Simulation summary

## FeCo3Pd in P-1
DFT-PBEsol results
electronic DOS in a window of about ±0.4 eV centered on the Fermi energy: 1.055 states/eV per atom
spin polarization near the Fermi level: -56.53 %
max. atomic spin moment ms: 2.696 μ_B

## Mg2Sn5S5Se2 in R3m, -2.4% biaxial strain in the (10-10) plane
hybrid DFT (HSE06) results
electronic DOS in a window of about ±0.4 eV centered on the Fermi energy: 0.037 states/eV per atom

## Zr2Rh3Si in R-3m
HISS results
electronic DOS in a window of about ±0.4 eV centered on the Fermi energy: 0.392 states/eV per atom

## Mg4La2RhAg in Amm2
BLYP results
electronic DOS in a window of about ±0.4 eV centered on the Fermi energy: 0.629 states/eV per atom

## Ca3Pd2Au7 in C2/m, Sr on the Ca site (SrCa) (20-fold site), substituted fraction x = 1/9
BEEF-vdW results
electronic DOS in a window of about ±0.4 eV centered on the Fermi energy: 0.382 states/eV per atom

## MgFe2 in Fd-3m, neutral antisite Fe on the Mg sublattice (FeMg), 24 atoms per supercell
GAM results
electronic DOS in a window of about ±0.4 eV centered on the Fermi energy: 0.960 states/eV per atom
spin polarization near the Fermi level: -63.56 %
net spin magnetisation per cell: 44.42 μ_B
max. atomic spin moment ms: 3.039 μ_B

## La5AuSn2 in Pbam, Sb on the Sn site (SbSn), substituted fraction x = 1/8
BEEF-vdW results
electronic DOS in a window of about ±0.4 eV centered on the Fermi energy: 1.167 states/eV per atom

## Y4As3Te in P6_3/mmc
r2SCAN+SOC results
electronic DOS in a window of about ±0.4 eV centered on the Fermi energy: 0.248 states/eV per atom